formula & symmetry & theory & result \\
\hline
P4/mmm CoPt(101) on P6/mmm ScB2(0001) & - & r²SCAN+rVV10 & work of separation W_sep 4.73 J m-2; minimum interfacial distance 2.10 Å; ΔΦ (CoPt relative to ScB2) -0.683 eV \\
Rb2KPuBr6 & P2_1/c, #14 & r²SCAN+U & net spin moment 0.50 μB/atom \\